Computed values

According to DFT-r2SCAN, CaTiAsBr (Pmm2) (remark: doubtful: the run may have ended in a false, metastable or unconverged electronic or spin state) has a magnetic moment per formula unit of 0.38 μB. According to DFT-r2SCAN, Fe3AsO6 (P1) (remark: the magnetic order is undecided) has a magnetic moment per formula unit of 0.00 μB. According to DFT-r2SCAN, the bismuth magnesium oxide Bi2MgO4 (C2/m, no. 12) has a magnetic moment per formula unit of 0.00 μB. At the DFT-r2SCAN level, Y5CN4 (R-3m, no. 166) shows a magnetic moment per formula unit of 0.00 μB. According to r²SCAN+U, modified pyrochlore RbFe2F6 has a magnetic moment per formula unit of 0.00 μB. According to r²SCAN+rVV10, Sn3Sb2Te6 (Cmcm, no. 63) has a magnetic moment per formula unit of 0.00 μB. At the r²SCAN+rVV10 level, InVTe3 (P21/m) (remark: the magnetic order is undecided) shows a magnetic moment per formula unit of 2.0 μB. At the PBE+U level, Tl2Mn3BiO8 (R-3m) shows a magnetic moment per formula unit of 0.01 μB. At the LDA+SOC level, the uranium iron phosphide UFe2P2 (P4/nmm, no. 129) shows a magnetic moment per formula unit of 0.03 μB. At the DFT-PBEsol level, the iridium ruthenium nickel silicide IrRuNi2Si2 (P4mm, no. 99) shows a magnetic moment per formula unit of 0.21 μB. According to DFT-PBEsol, BaFeCuGa5 intermetallic (C2/m, no. 12) (remark: another spin order may be lower) has a magnetic moment per formula unit of 0.95 μB. According to DFT-r2SCAN, Cu2Te2Se (P-1, no. 2) has a magnetic moment per formula unit of 0.00 μB. According to DFT-PBEsol, the lanthanum ruthenium phosphide LaRu2P2 (I4/mmm, no. 139) has a magnetic moment per formula unit of 0.00 μB. At the r²SCAN+rVV10 level, Lu3O3(BO3) (C2/m, no. 12) shows a magnetic moment per formula unit of 0.00 μB. At the DFT-PBEsol level, RuRhAl2 intermetallic (Fm-3m, no. 225) shows a magnetic moment per formula unit of 0.00 μB. According to r²SCAN+rVV10, the thorium gold arsenide ThAuAs (P4/nmm, no. 129) has a magnetic moment per formula unit of 0.00 μB. At the DFT-r2SCAN level, Cr3Cu7 (C2/m) (remark: not the ground state) shows a magnetic moment per formula unit of 4.12 μB. According to DFT-r2SCAN, Sc8Fe2Ga intermetallic (C2/m, no. 12) has a magnetic moment per formula unit of 0.00 μB. According to DFT-HSE06, LiMn11Ge11O33(CO3) (P1, no. 1) (remark: the magnetic order is undecided) has a magnetic moment per formula unit of 14.00 μB. According to WC, Co7Cu (Fm-3m) (remark: another spin order may be lower) has a magnetic moment per formula unit of 10.99 μB. At the DFT-r2SCAN level, the titanium nitride Ti6N5 (C2/m, no. 12) (remark: the magnetic order is undecided) shows a magnetic moment per formula unit of 0.28 μB. At the DFT-r2SCAN level, Sc2Ni17C3 (R-3m) shows a magnetic moment per formula unit of 0.00 μB. At the rVV10 level, Nb3VS8 (P-6m2) (remark: another spin order may be lower) shows a magnetic moment per formula unit of 1.8 μB. According to DFT-r2SCAN, the strontium tin oxide Sr3SnO4 (Pa-3, no. 205) has a magnetic moment per formula unit of 0.00 μB. According to r²SCAN+U, CrGeO4 (C2/m, no. 12) has a magnetic moment per formula unit of 2.00 μB. According to DFT-PBEsol, Mn3CuFe6Al6 (C2) (remark: doubtful; another spin order may be lower) has a magnetic moment per formula unit of 1.48 μB. According to DFT-r2SCAN, ThTi2N4 (C2/c) has a magnetic moment per formula unit of 0.00 μB. At the MS-PBEl level, LiFe3C (Pm-3m) shows a magnetic moment per formula unit of 5.20 μB. At the DFT-HSE06 level, Mn5Ga2Sn intermetallic (I-4m2, no. 119) (remark: not the ground state) shows a magnetic moment per formula unit of 0.00 μB. At the PBEsol+SOC level, CsUAuSe3 (Cmcm) shows a magnetic moment per formula unit of 1.66 μB. At the DFT-r2SCAN level, Mg3Au (Pm-3m) shows a magnetic moment per formula unit of 0.00 μB. According to HSE06+D3, CdAlBr3Cl (P-1, no. 2) has a magnetic moment per formula unit of 0.00 μB.